Task: estimate the r2SCAN result for ZnSnGePAs (space group P1) (+2% biaxial strain in the (001) plane, other dimensions held).
Answer: average nearest-neighbor distance 2.473 angstrom, smallest first-neighbour distance of tin 2.595 angstrom and maximum first-shell bond length around tin 2.724 angstrom

Task: estimate the r2SCAN+rVV10 result for SbSI (space group Pnma).
Answer: mh* along c 0.71 m_e, hole effective mass along the b axis 0.84 m_e and m*h,a 1.4 m_e

Q: What does r2SCAN give for PtMgBaGe2 (space group I-4m2)?
A: The bare plasma frequency ωpl is 4.15 eV, the square root of the mean-square Fermi velocity is 6.41 ×10⁵ m/s, the ρ·λ is 19.0 ×10⁻¹⁶ Ω m², the smallest intraband plasma frequency is 3.80 eV, the highest plasma frequency ωp in any direction is 4.31 eV and the figure of merit ρλ along the optimal transport axis is 17.2 ×10⁻¹⁶ Ω m².

Task: estimate the r2SCAN+rVV10 result for Cu3Tb7Te12 (space group P1).
Answer: volumetric mass density 6.95 g/cc and decomposition energy (negative if stable) 13 meV/atom